crystal  symmetry  system  method  remark  result
trigonal Pd2InSe3  No. 164  -  DFT (r2SCAN)  -  plasma frequency 3.02 eV; rms Fermi velocity 4.24 ×10⁵ m/s; resistivity times mean free path 25.5 ×10⁻¹⁶ Ω m²; lowest plasma frequency 2.59 eV; highest plasma frequency 3.22 eV; resistivity times mean free path along best axis 23.1 ×10⁻¹⁶ Ω m²
Zr3N2S  P63/mmc  -  DFT (PBEsol)  -  density of states within about 0.4 eV of the Fermi level 0.290 states/eV per atom
trigonal Ta3NbGe2C2  No. 156  -  DFT (r2SCAN)  -  reflectance (450 nm) 49 %; reflectance (550 nm) 50 %; reflectance (633 nm) 54 %; reflectance (650 nm) 55 %
CrAu14Ge  Amm2  -  DFT (r2SCAN)  -  calculated band gap 0.00 eV
rhombohedral Cd2Zn3Se5  No. 160  lattice parameters set to Cd2Zn3S5 values  r2SCANh  -  calculated band gap 2.15 eV
Mg2CoO3  Immm  -  SevenNet-0 (machine-learned potential)  not the ground state  shear modulus (Hill average) 55.35 GPa; Young's modulus (Hill average) 147.8 GPa; highest zone-centre vibration of the computed cell 531.9 cm⁻¹; Poisson's ratio (Hill average) 0.335; longitudinal speed of sound in a polycrystal 7.074 km/s; transverse speed of sound in a polycrystal 3.522 km/s
trigonal CsTlTcCl6  No. 163  -  r2SCAN+rVV10  -  largest spin moment within a sphere 2.04 μB
HfxTi1−xS3 (x = 0.9)  No. 11  random alloy  r2SCAN+rVV10  -  formation energy -1.37 eV/atom
Cr4ZnGaC2  P-6m2  -  DFT (r2SCAN)  -  calculated band gap 0.00 eV
hexagonal ZnO  No. 186  holes  HSE06 + spin-orbit coupling  -  Seebeck coefficient at 300 K (doping 1e+18 per cm³) 651 μV/K; Seebeck coefficient at 300 K (doping 1e+19 per cm³) 454 μV/K; Seebeck coefficient at 300 K (doping 1e+20 per cm³) 262 μV/K; Seebeck coefficient at 300 K (doping 1e+21 per cm³) 99 μV/K
monoclinic C8H15Cl3HgN2  No. 9  -  r2SCAN+rVV10  -  calculated band gap 3.60 eV
Ge3Te2Se  C2/m  -  r2SCAN+rVV10  -  nearest neighbours (Ge–Se) 2.83 Å; nearest neighbours (Ge–Te) 2.90 Å
BaCu2S2(100) [Pnma]/Mg2NF(100) [I4_1/amd] junction  -  -  r2SCAN+rVV10  -  work of separation 1.51 J/m²; shortest distance across 1.95 Å; interface dipole 1.37 eV
tetragonal Au4In3  No. 139  -  DFT (r2SCAN)  -  formation energy -0.17 eV/atom
Ba2IrO3  Immm  -  DFT (r2SCAN)  -  daylight through a 10 nm film 80 %; width of hyperbolic range 1.97 eV; mean interband ε2 from 800 to 2500 nm 0.36
CsRbCoCl4  P21/m  -  r2SCAN+U+rVV10  -  distance to the next valence band of its spin 0.00 eV
tetragonal KNi2S2  No. 139  -  DFT (r2SCAN)  -  states at the Fermi level per eV per atom of its element (Ni 3d) 0.83; states at the Fermi level per eV per atom of its element (S 3p) 0.53
hexagonal Ba3AsN  No. 194  holes  HSE06 + spin-orbit coupling  -  Seebeck coefficient at 900 K (doping 1e+18 per cm³) 572 μV/K; Seebeck coefficient at 900 K (doping 1e+19 per cm³) 378 μV/K; Seebeck coefficient at 900 K (doping 1e+20 per cm³) 212 μV/K; Seebeck coefficient at 900 K (doping 1e+21 per cm³) 125 μV/K
tetragonal YTaFe2  No. 123  -  DFT (r2SCAN)  -  unscreened plasma energy of free electrons 3.97 eV; least unscreened plasma energy over polarisations 2.99 eV; lowest plasmon 13.95 eV; sunlight absorbed by an opaque piece 45 %; daylight through a 10 nm film 26 %; width of hyperbolic range 0.00 eV
(10-10)-oriented hexagonal TiMnGaC surface  No. 186  12.8 Å slab  DFT (PBEsol)  -  density of states within about 0.2 eV of the Fermi level 0.655 states/eV per atom; spin polarisation near the Fermi level -8.80 %
Ti2ZnN  Cmcm  -  MS-B86bl  -  density of states within about 0.2 eV of the Fermi level 0.534 states/eV per atom
monoclinic Ba2CuMoO6  No. 12  -  DFT (r2SCAN)  -  volume 13.8 Å³/atom
SiO2(001) [I-42d]/ScAlN2(010) [Pmc2_1] [wurtzite (10-10)] junction  -  -  r2SCAN+rVV10  -  shortest distance across 1.72 Å
monoclinic Ca2MgGa3  No. 8  -  DFT (r2SCAN)  -  shear modulus 32.6 GPa; Young's modulus 79.7 GPa; Poisson ratio 0.22; density 3.85 g/cm³; hydrostatic bulk modulus 47.3 GPa; universal anisotropy index 0.85